Simulation summary

r²SCAN+rVV10 gives Sr3AuI3 (space group P2_1/m, monoclinic) a formation energy from the elements of -1.45 eV per atom.